DFT results

Within r2SCAN, the (210) surface of CuCdSb (space group F-43m) (slab: large) is found to have an adsorption energy of H by r2SCAN of -0.01 eV.